Computed values

We ran HSE06 on Os_Ta in glassy Ta2O5 (remark: this method failed its lab check; a learned potential made the glass) and found that its standard deviation over sites of the transition level above valence band (+1/0) is 0.38 eV, its standard deviation over sites of the transition level above valence band (0/-1) is 0.23 eV, its standard deviation over sites of the transition level above valence band (-1/-2) is 0.21 eV and its standard deviation over sites of the transition level above valence band (-2/-3) is 0.39 eV. We ran HSE06 on B_Si in glassy La2Si2O7 (remark: this method failed its lab check; a learned potential made the glass) and found that its standard deviation over sites of the transition level above valence band (0/-1) is 0.22 eV. When interstitial Fe in amorphous Si3N4 is calculated with HSE06 (remark: this method failed its lab check in oxides; a learned potential made the glass; often metastable), the standard deviation over sites of the transition level above valence band (+3/+2) is 0.31 eV. When C_i in glassy Hf2Si2N2O5 is calculated with HSE06 (remark: this method failed its lab check in oxides; a learned potential made the glass; often metastable), the standard deviation over sites of the transition level above valence band (-2/-3) is 0.50 eV and the standard deviation over sites of the transition level above valence band (+1/-1) is 0.28 eV. When As_Ga in glassy InGaZnO4 is calculated with HSE06 (remark: this method failed its lab check; a learned potential made the glass; only 3 of 6 sites gave a value; often metastable), the standard deviation over sites of the transition level above valence band (0/-1) is 0.25 eV. We ran HSE06 on interstitial Ti in amorphous ZrO2 (remark: this method failed its lab check; a learned potential made the glass) and found that its standard deviation over sites of the transition level above valence band (+4/+3) is 0.21 eV, its standard deviation over sites of the transition level above valence band (+3/+2) is 0.28 eV, its standard deviation over sites of the transition level above valence band (+2/+1) is 0.20 eV and its standard deviation over sites of the transition level above valence band (+1/0) is 0.24 eV. When C_i in glassy HfO2 is calculated with HSE06 (remark: this method failed its lab check; a learned potential made the glass), the standard deviation over sites of the transition level above valence band (+4/+2) is 0.20 eV, the standard deviation over sites of the transition level above valence band (+2/0) is 0.35 eV, the standard deviation over sites of the transition level above valence band (0/-2) is 0.17 eV, the standard deviation over sites of the transition level above valence band (-2/-4) is 0.50 eV, the standard deviation over sites of the transition level above valence band (+2/-2) is 0.18 eV and the standard deviation over sites of the transition level above valence band (+2/-4) is 0.13 eV. We ran HSE06 on Sb_Ti in glassy TiO2 (remark: this method failed its lab check; a learned potential made the glass) and found that its standard deviation over sites of the transition level above valence band (+1/0) is 0.15 eV, its standard deviation over sites of the transition level above valence band (0/-1) is 0.48 eV and its standard deviation over sites of the transition level above valence band (+1/-1) is 0.22 eV. When Nb on Si's site in amorphous HfSiO4 is calculated with HSE06 (remark: this method failed its lab check; a learned potential made the glass), the standard deviation over sites of the transition level above valence band (+1/0) is 0.16 eV and the standard deviation over sites of the transition level above valence band (0/-1) is 0.37 eV.